crystal	space group	functional	remark	energy of mixing ΔE_mix (reference states: YTl2BiS4 and YTl2BiSe4, both in space group P2/m) [meV atom⁻¹]
YTl2BiSe3S	Pm	DFT (LDA)	doubtful: it includes the strain energy of another functional's geometry	-1.217